Simulation summary

F on O's site next to Hf on Al's site in alpha-Al2O3 (space group R-3c) was studied in r2SCAN meta-GGA, where its transition level above valence band (+2/+1) equals 5.17 eV, its transition level above valence band (+1/0) equals 5.63 eV, its transition level above valence band (0/-1) equals 5.79 eV and its transition level above valence band (-1/-2) equals 6.49 eV.

Within r2SCAN meta-GGA, CuAl (space group Cm) is found to have a formation energy of -0.17 eV/atom. When CuAl (C2/m) is measured, the formation enthalpy is -9.8 kcal/mol (298 K).

Within r2SCAN meta-GGA, monoclinic Rb$_3$CuO$_2$ (space group #14) is found to have a rms displacement along one axis at 298 K (Rb) of 0.152 Å, a rms displacement along one axis at 298 K (Cu) of 0.128 Å and a rms displacement along one axis at 298 K (O) of 0.162 Å.

Within DFT (PBEsol), Pb4GeS5 (space group I4) (-0.8% biaxial strain in the (001) plane) is found to have a median energy of the optical transitions of 2.545 eV, an energy relative to the unstrained cell of 1.729 meV/atom and a mean in-plane stress, positive in tension of -1.291 GPa.

Within r²SCANh, Cu₂HgSnSSe₃ (space group Cm, monoclinic) (-0.5% [001] uniaxial strain) is found to have a calculated band gap of 0.35 eV.

La3Ni2Au4 (space group C2/m) was studied in r2SCAN meta-GGA, where its unscreened plasma energy of free electrons equals 3.74 eV, its least unscreened plasma energy over polarisations equals 3.46 eV, its lowest plasmon equals 11.10 eV, its plasmonic quality −ε1/ε2 at 633 nm equals 0.17, its sunlight absorbed by an opaque piece equals 42 % and its daylight through a 10 nm film equals 29 %.

Y4Al3GaO12 (space group P-1) was studied in HISS, where its hole mass (harmonic mean over directions) equals 1.083 m_e, its highest zone-centre vibration of the computed cell equals 754.6 cm⁻¹ and its energy of mixing from YGaO3 and YAlO3 in the Pnma structure equals 4.276 meV/atom.

amorphous Sb37Te63 was studied in r²SCAN+rVV10 (remark: a learned potential made the glass), where its electronic dielectric constant equals 20.5 and its static dielectric constant equals 64.7.

Within DFT-LDA, Cd5Hg3S8 (space group P3m1) (P3m1 order with 12% unlike pairs) is found to have an energy relative to the P3m1 order with 25% unlike pairs of -0.666 meV/atom.

C7H5Br2NO2 (space group P-1) (+3% uniaxial strain along [001], other dimensions held) was studied in rVV10, where its hole mass (harmonic mean over directions) equals 3.122 m_e, its energy relative to the unstrained cell equals 0.598 meV/atom and its uniaxial stress, positive in tension equals 0.495 GPa.

Within r²SCAN+rVV10, rhombohedral SrZrSb$_2$ (space group #160) is found to have an absorption of a small sphere in water (400 to 700 nm) of 14 μm²/μm³ and an absorption of a small sphere in water (700 to 1350 nm) of 7.9 μm²/μm³.

RbK2US4 (space group P2/m) was studied in r²SCAN+rVV10, where its net magnetic moment equals 0.00 μB/atom.

rhombohedral NaTa$_3$Ir$_3$CuSn$_2$Sb$_2$ (space group #160) was studied in r2SCAN meta-GGA, where its formation energy equals -0.51 eV/atom.

beta-LiSn (space group I41/amd) was studied in PBEsol with spin–orbit coupling, where its superconducting temperature at other mu star (0.10) equals 0.51 K and its superconducting temperature at other mu star (0.16) equals 0.00 K.

monoclinic Hf$_3$VO$_8$ (space group #12) was studied in r2SCAN meta-GGA, where its lattice constant a equals 9.449 Å, its lattice constant b equals 6.336 Å and its lattice constant c equals 4.755 Å.

tetragonal TaZnGa$_2$ (space group #123) was studied in r2SCAN meta-GGA, where its states at the Fermi level per eV per atom of its element (Ta 5d) equals 0.88, its states at the Fermi level per eV per atom of its element (Zn 3d) equals 0.018, its states at the Fermi level per eV per atom of its element (Ga 4s) equals 0.078 and its states at the Fermi level per eV per atom of its element (Ga 4p) equals 0.21.

Within HSE06 hybrid DFT, a Sc-on-Mg substitution (Sc$_{\mathrm{Mg}}$) in alpha-Mg$_3$As$_2$ (remark: further charges may be stable) is found to have a transition level above valence band (+1/0) of 2.02 eV and a transition level below conduction band (+1/0) of 0.03 eV.

Within DFT-LDA, hexagonal Nb$_6$FeAl$_2$ (space group #189) is found to have a calculated band gap of 0.00 eV.

monoclinic Cu$_2$Ag$_4$Au$_2$Al (space group #8) was studied in EAM (force field), where its shear modulus (Hill average) equals 38.02 GPa, its Young's modulus (Hill average) equals 104.1 GPa, its highest zone-centre vibration of the computed cell equals 249.4 cm⁻¹, its energy of mixing from Ag4Au4Al and Cu4Ag4Al in the Cm structure equals -23.74 meV/atom, its Poisson's ratio (Hill average) equals 0.369 and its longitudinal speed of sound in a polycrystal equals 4.011 km/s.

Within r2SCAN meta-GGA, trigonal Cs$_3$GdSb$_2$O$_6$ (space group #164) is found to have a magnetisation of 0.30 T.

Within r2SCAN meta-GGA, cubic Zr$_4$Ru$_7$As$_6$ (space group #229) is found to have an electrons per atom (filled shells, Zr 4d) of 3.0, a band centre from the Fermi level (filled shells, Zr 4d) of -3.28 eV, an electrons per atom (filled shells, Ru 4d) of 7.3, a band centre from the Fermi level (filled shells, Ru 4d) of -2.75 eV, an electrons per atom (filled shells, As 4s) of 1.5 and a band centre from the Fermi level (filled shells, As 4s) of -12.54 eV.

monoclinic MgZnS$_2$ (space group #8) (at 300 K) was studied in r2SCAN meta-GGA, where its frequency below which heat is carried in 100 nm grains (50%) equals 73 cm-1 and its frequency below which heat is carried in 100 nm grains (90%) equals 150 cm-1.

LaCo2Al5 (space group Immm) was studied in r2SCAN meta-GGA, where its electrons per atom (filled shells, Al 3p) equals 2.2 and its band centre from the Fermi level (filled shells, Al 3p) equals -3.33 eV.

Within HSE06 hybrid DFT, rhombohedral Sc$_3$AlN$_4$ (space group #166) (+2% biaxial strain in the (0001) plane) is found to have a calculated smallest direct gap of 2.699 eV.

I4/mmm Ba2ZrO4(110) on Cmc21 Si2N2O(110) was studied in r²SCAN+rVV10 with HSE06 band edges, where its valence offset (film less substrate) equals 0.380 eV and its conduction offset (film less substrate) equals -1.66 eV.

tetragonal MgZrIn$_2$ (space group #123) was studied in r2SCAN meta-GGA, where its formation energy equals -0.37 eV/atom.

Within r2SCAN meta-GGA, FePd2 (space group I4/mmm) is found to have an absorption of a small sphere in water (400 to 700 nm) of 14 μm²/μm³ and an absorption of a small sphere in water (700 to 1350 nm) of 5.5 μm²/μm³.

orthorhombic YIrB$_4$ (space group #65) was studied in r2SCAN meta-GGA, where its bulk modulus equals 236 GPa.

Within GAM, cubic MgZnAl (space group #216) (remark: without LO-TO splitting) is found to have a highest zone-center phonon frequency of 260 cm-1.

LaHfTaN₃ (space group P2₁/m) was studied in r2SCAN meta-GGA, where its volume equals 13.2 Å³/atom.

Within r2SCAN meta-GGA, rhombohedral AgAuSn$_2$ (space group #160) is found to have a volume of 23.6 Å³/atom.

orthorhombic CaAg$_2$SiTe$_4$ (space group #23) was studied in HSE06 hybrid DFT, where its calculated band gap with spin-orbit coupling equals 0.12 eV.